DFT results

crystal  symmetry  system  theory  result
ordered Ba3Sb0.5P1.5  P2_1/m, monoclinic  -  HSE06  theoretical electronic band gap 1.09 eV
Cu3Ga3Te4Se2  C2  Se on Te's site, site 4c at 0.08 0.75 0.09, in the growth that favours it most  r2SCAN+rVV10 with HSE06 band edges  defect formation energy of the 0 charge state for E_F at the valence band edge -0.01 eV
La3Te2S2  C2/m, monoclinic  -  r2SCAN+rVV10  total DOS at the Fermi energy calculated with SOC 0.43 per eV per atom
1T-vanadium ditelluride  P-3m1, trigonal  -  r2SCAN+rVV10  magnetic moment 0.44 μ_B/atom